DFT results

r²SCAN+rVV10 gives CuC₂O₂N₂H₁₀Cl₂ (space group P1̄) an elastic constant (C11) of 43.3 GPa, an elastic constant (C12) of 11.6 GPa, an elastic constant (C13) of 8.4 GPa, an elastic constant (C22) of 37.3 GPa, an elastic constant (C23) of 19.1 GPa and an elastic constant (C33) of 43.0 GPa.
r²SCAN gives Ho2Ni2Al (space group Immm) an elastic constant (C44) of 23.4 GPa, an elastic constant (C55) of 37.7 GPa and an elastic constant (C66) of 58.5 GPa.
r²SCAN gives Ca₄NiCu₃ (space group Pmm2) an elastic constant (C11) of 62.0 GPa, an elastic constant (C12) of 30.9 GPa, an elastic constant (C13) of 29.5 GPa, an elastic constant (C22) of 74.5 GPa, an elastic constant (C23) of 31.0 GPa and an elastic constant (C33) of 58.4 GPa.
r²SCAN gives ThRu2B2 (space group Fddd) an elastic constant (C44) of 41.5 GPa, an elastic constant (C55) of 82.4 GPa and an elastic constant (C66) of 44.2 GPa.
r²SCAN predicts that Pt₂NiGe (space group Fmmm) has an elastic constant (C11) of 263 GPa, an elastic constant (C12) of 186 GPa, an elastic constant (C13) of 141 GPa, an elastic constant (C22) of 290 GPa, an elastic constant (C23) of 212 GPa and an elastic constant (C33) of 318 GPa.
r²SCAN gives SrMgAgSi₂ (space group I4̄m2) an elastic constant (C11) of 122 GPa, an elastic constant (C12) of 31.4 GPa, an elastic constant (C13) of 37.0 GPa, an elastic constant (C33) of 136 GPa, an elastic constant (C44) of 59.0 GPa and an elastic constant (C66) of 39.1 GPa.
r²SCAN predicts that Cs₃In₃(PO₄)₄ (space group C2/c) has an elastic constant (C11) of 108 GPa, an elastic constant (C12) of 41.9 GPa, an elastic constant (C13) of 35.1 GPa, an elastic constant (C22) of 88.8 GPa, an elastic constant (C23) of 29.0 GPa and an elastic constant (C33) of 124 GPa.
r²SCAN gives Y₂Pd₂Ga₃ (space group C2/m) an elastic constant (C46) of -4.7 GPa.
r²SCAN+rVV10 predicts that C₁₄H₁₂F₁₂I₂N₂ (space group P1̄) has an elastic constant (C45) of 7.3 GPa, an elastic constant (C46) of 5.0 GPa and an elastic constant (C56) of 4.7 GPa.
r²SCAN+U gives CoSb2O6 (space group P42/mnm) an elastic constant (C11) of 255 GPa, an elastic constant (C12) of 166 GPa, an elastic constant (C13) of 139 GPa, an elastic constant (C33) of 420 GPa, an elastic constant (C44) of 95.8 GPa and an elastic constant (C66) of 194 GPa.
r²SCAN gives PtAu2Sn4 (space group C2/m) an elastic constant (C44) of 34.8 GPa, an elastic constant (C55) of 41.1 GPa, an elastic constant (C66) of 34.6 GPa, an elastic constant (C15) of -14.2 GPa, an elastic constant (C25) of 1.9 GPa and an elastic constant (C35) of 7.9 GPa.
r²SCAN+rVV10 gives BaSb₂Se₄ (space group P2₁/c) an elastic constant (C46) of 0.2 GPa.
r²SCAN gives CaGa2SnO6 (space group R3) an elastic constant (C15) of 14.8 GPa.
r²SCAN predicts that Sc₆CoZn₅ (space group Cmmm) has an elastic constant (C11) of 163 GPa, an elastic constant (C12) of 21.3 GPa, an elastic constant (C13) of 66.3 GPa, an elastic constant (C22) of 167 GPa, an elastic constant (C23) of 61.2 GPa and an elastic constant (C33) of 124 GPa.
r²SCAN predicts that La2AgAu4Ga3 (space group P-4m2) has an elastic constant (C11) of 121 GPa, an elastic constant (C12) of 73.8 GPa, an elastic constant (C13) of 91.5 GPa, an elastic constant (C33) of 124 GPa, an elastic constant (C44) of 22.1 GPa and an elastic constant (C66) of 10.3 GPa.
r²SCAN predicts that Ca₁₂Zn₆Al (space group Im3̄) has an elastic constant (C11) of 48.4 GPa, an elastic constant (C12) of 17.3 GPa and an elastic constant (C44) of 15.9 GPa.
r²SCAN+rVV10 gives MgAl₂Se₄ (space group I4̄2m) an elastic constant (C11) of 65.7 GPa, an elastic constant (C12) of 49.4 GPa, an elastic constant (C13) of 28.0 GPa, an elastic constant (C33) of 55.7 GPa, an elastic constant (C44) of 24.0 GPa and an elastic constant (C66) of 46.0 GPa.
r²SCAN predicts that SnGe₄Se₅ (space group C2/m) has an elastic constant (C46) of -17.6 GPa.
r²SCAN predicts that Fe₃Pt (space group Pm3̄n) has an elastic constant (C11) of 390 GPa, an elastic constant (C12) of 93.8 GPa and an elastic constant (C44) of 62.7 GPa.
r²SCAN predicts that Y₈NiCu₂ (space group C2/m) has an elastic constant (C46) of 4.5 GPa.
r²SCAN+rVV10 predicts that C₆H₆N₂O₄ (space group Pc) has an elastic constant (C11) of 27.3 GPa, an elastic constant (C12) of 15.0 GPa, an elastic constant (C13) of 13.5 GPa, an elastic constant (C22) of 20.7 GPa, an elastic constant (C23) of 16.1 GPa and an elastic constant (C33) of 40.8 GPa.
r²SCAN predicts that BaMg₂Zn₂Sn₂ (space group R3̄m) has an elastic constant (C11) of 74.5 GPa, an elastic constant (C12) of 32.6 GPa, an elastic constant (C13) of 21.9 GPa, an elastic constant (C33) of 79.8 GPa, an elastic constant (C44) of 31.8 GPa and an elastic constant (C14) of 14.0 GPa.
r²SCAN predicts that Sc₃CoCu (space group Fmmm) has an elastic constant (C11) of 175 GPa, an elastic constant (C12) of 46.1 GPa, an elastic constant (C13) of 45.4 GPa, an elastic constant (C22) of 113 GPa, an elastic constant (C23) of 71.7 GPa and an elastic constant (C33) of 129 GPa.
r²SCAN gives Ta₂MoRh (space group Fm3̄m) an elastic constant (C11) of 400 GPa, an elastic constant (C12) of 175 GPa and an elastic constant (C44) of 99.9 GPa.